barium indium germanide Ba2In3Ge in R-3m
functional: DFT-r2SCAN
cell volume (hexagonal axes): 530.8 Å³
number of atoms in the cell: 18

SnGe5SSe5 in Pm
functional: DFT-PBEsol
remark: doubtful: it relaxed to a cell whose proportions differ from the given one's by over 8%
cell volume (Z = 1): 266.4 Å³

Ga2Al4N3As3 in P3m1
functional: DFT-PBEsol
cell volume: 195.8 Å³
number of atoms in the cell: 12

KBa4B3N6 in Im-3m
functional: DFT-r2SCAN
cell volume (28 atoms): 521.6 Å³

SrCu2Sb2 in P4/nmm
functional: DFT-PBE
cell volume (Z = 2): 229.7 Å³

Zn3Ga2O6 in Cm
functional: DFT (LDA)
cell volume (Z = 2): 239.1 Å³
volume per atom: 10.87 Å³

V4ZnAlC2 in P-6m2
functional: DFT-PBEsol
cell volume: 93.42 Å³
number of formula units Z: 1

lutetium copper silicide LuCu2Si2 in I4/mmm
functional: DFT-r2SCAN
cell volume (10 atoms): 150.3 Å³

titanium tungsten oxide TiWO4 in P-421m
functional: DFT-r2SCAN
cell volume (Z = 2): 130.7 Å³

NaSrOsTcO6 in R3
functional: DFT-r2SCAN
cell volume (hexagonal axes, Z = 3): 352.2 Å³

InGaAl2N4 in Cm
functional: SevenNet-0 (machine-learned potential)
cell volume (16 atoms): 195.8 Å³

barium tin sulfide BaSnS2 in P21/c
functional: DFT-HSE06
cell volume: 474.2 Å³
number of formula units Z: 4